r²SCAN+U run on BaCo2V2O8 (space group I41/acd) finished: formation enthalpy = -2.33 eV atom⁻¹
r²SCAN+SOC run on SnS2 (space group I4/mcm, No. 140) finished: formation enthalpy = -0.20 eV atom⁻¹; vs experimental value: SnS2 (P-3m1): formation enthalpy -153.6 kJ/mol (298 K)
r²SCAN+U run on Ni3MnO6 (space group R3, No. 146) finished: formation enthalpy = -1.30 eV atom⁻¹
r²SCAN+rVV10 run on Bi2SnSe4 (space group R-3m) finished: formation enthalpy = -0.44 eV atom⁻¹
HSE06+D3(BJ) run on ZrPt2S6 (space group C2/m, No. 12) finished: formation enthalpy = -0.92 eV atom⁻¹
DFT-r2SCAN run on BaHfAl (space group Pmmm) finished: formation enthalpy = -0.12 eV atom⁻¹
DFT (LDA) run on Mg2Zn6S5Se3 (space group P3m1, No. 156) (remark: doubtful: it includes the strain energy of another functional's geometry) finished: formation enthalpy = -0.93 eV atom⁻¹
DFT-r2SCAN run on TiNbCr4 (space group F-43m) finished: formation enthalpy = 0.09 eV atom⁻¹
DFT-r2SCAN run on Sr2RhO5 (space group P21/c, No. 14) finished: formation enthalpy = -1.94 eV atom⁻¹
DFT-r2SCAN run on Hf3Co4As4 (space group Pm, No. 6) finished: formation enthalpy = -0.63 eV atom⁻¹
r²SCAN+rVV10 run on Cu2TeCl (space group P4mm, No. 99) finished: formation enthalpy = -0.32 eV atom⁻¹
DFT-r2SCAN run on W2Mn5SiB2 (space group P4/mbm, No. 127) finished: formation enthalpy = -0.18 eV atom⁻¹
DFT-r2SCAN run on Ti5Rh6Cu (space group Immm) finished: formation enthalpy = -0.76 eV atom⁻¹
PET-MAD-S 1.6 (machine-learned potential) run on RbNaCd2P2 (space group P4mm) finished: formation enthalpy = -0.42 eV atom⁻¹
DFT-r2SCAN run on Pd5Tl3 (space group Pmma) finished: formation enthalpy = -0.25 eV atom⁻¹
DFT (LDA) run on CoAu3Al4 (space group P-3m1, No. 164) finished: formation enthalpy = -0.36 eV atom⁻¹
DFT-HSE06 run on Ti7Al (space group P4/mmm, No. 123) finished: formation enthalpy = -0.08 eV atom⁻¹
DFT-r2SCAN run on AuAl (space group P212121) finished: formation enthalpy = -0.38 eV atom⁻¹; vs experimental value: AuAl (phase not stated): formation enthalpy -0.401 eV/atom (assumed ordered)
PET-OMAD-S (machine-learned potential) run on Ga4P2SbAs (space group Cm, No. 8), superlattice, 1/1 stacking finished: formation enthalpy = -0.26 eV atom⁻¹
DFT-r2SCAN run on Mg2Ag4Zn5 (space group Fmmm, No. 69) finished: formation enthalpy = -0.04 eV atom⁻¹
DFT-r2SCAN run on TeSe3O9 (space group Cc, No. 9) finished: formation enthalpy = -0.68 eV atom⁻¹
r²SCAN+rVV10 run on Ta3Nb (space group P4/mmm) finished: formation enthalpy = 0.00 eV atom⁻¹
DFT-r2SCAN run on Li2AgSiO4 (space group C2/c, No. 15) finished: formation enthalpy = -2.06 eV atom⁻¹
DFT-PBEsol run on Hf2VNiSi4 (space group Pmm2, No. 25) finished: formation enthalpy = -0.44 eV atom⁻¹
DFT-r2SCAN run on Ti4MoCo (space group P3m1) finished: formation enthalpy = -0.10 eV atom⁻¹
r²SCAN+rVV10 run on GaPaTe (space group I4/mmm) finished: formation enthalpy = -0.70 eV atom⁻¹
r²SCAN+rVV10 run on SrCa2Si (space group P4/mmm) finished: formation enthalpy = -0.17 eV atom⁻¹
PET-OMat-S (machine-learned potential) run on MgAg8Sn2 (space group C2/m, No. 12) finished: formation enthalpy = -0.07 eV atom⁻¹
DFT-HSE06 run on Ag3SiO4 (space group R3c, No. 161) finished: formation enthalpy = -1.02 eV atom⁻¹
DFT-r2SCAN run on Ga3O3(PO4) (space group R3m, No. 160) finished: formation enthalpy = -2.21 eV atom⁻¹
DFT-PBEsol run on CaZrSe3 (space group Pnma, No. 62) finished: formation enthalpy = -1.56 eV atom⁻¹
rev-vdW-DF2 run on PdTeSe (space group P-3m1, No. 164) finished: formation enthalpy = -0.30 eV atom⁻¹